Compound	Symmetry	Case	Theory	Remark	net spin moment [Bohr magnetons per atom]
VNi₄Ru	Cmcm	-	r²SCAN	-	0.00
MnV₃O₈	C2	-	r2SCAN+U	-	0.00
CaLa₂Zn	P4mm	-	r²SCAN	-	0.18
MgWN2	P31	-	r²SCAN	-	0.00
Li2Pd2Ge	R-3m	-	r²SCAN	-	0.00
Rb5PuO6	C2/m	-	r²SCAN	-	0.08
VAt2	P-3m1	-	r2SCAN+rVV10	-	0.00
BaSrGa	I4mm	-	r2SCAN+rVV10	-	0.08
Rb3MgMn2F9	P-3m1	-	r2SCAN+U	-	0.00
MnHgTe₂	R3̄m	↑↑↓↓	LDA	-	0.00
Li4MnNb2WO12	P1	-	r2SCAN+U	-	0.00
RbMnOSe	Pmmn	-	r²SCAN	-	0.00
Fe3InSn2	P6/mmm	-	HSE12s	not the ground state	1.44
CoNi3Cu2	Pmn21	(100) surface, 3.7 Å film	PBEsol	-	0.64
Sc₅Sn₃	P6₃/mcm	-	optB88-vdW	-	0.00
NaCu3S8	R-3	-	r²SCAN	the magnetic order is undecided	0.04